DFT results

Task: estimate the r²SCAN result for BaLu2O4 (Pnma).
Answer: Pugh ratio (K/G) 1.91, longitudinal sound velocity vL 5.10 km s⁻¹, S-wave velocity VS 2.84 km s⁻¹, mean acoustic wave velocity 3.16 km s⁻¹, Debye temp. 383 K and amorphous limit of the lattice thermal conductivity 0.99 W/m·K

Q: What does r²SCAN give for MnIr3 (Pmmn) (remark: metallic, and in good metals electrons carry most of the heat)?
A: The Pugh ratio (K/G) is 2.13, the longitudinal sound velocity vL is 4.91 km s⁻¹, the S-wave velocity VS is 2.64 km s⁻¹, the mean acoustic wave velocity is 2.95 km s⁻¹, the Debye temp. is 365 K and the amorphous limit of the lattice thermal conductivity is 0.98 W/m·K.